Simulation summary

compound, space group, theory, hull distance [meV per atom], atomization energy per atom [eV per atom], N(EF) [per eV per atom], unrenormalised electronic heat capacity coefficient [mJ/(mol K²)], volumetric mass density [g/cm^3]
Ba2Sr4As3O2, "I4/mmm, tetragonal", r2SCAN+rVV10, 83, 4.39, 0.48, 12.3, 4.73